{"formula": "Ba6Sb2AsN", "sg": "P21/c", "xc": "r2SCAN+rVV10", "bulk modulus K [GPa]": 33}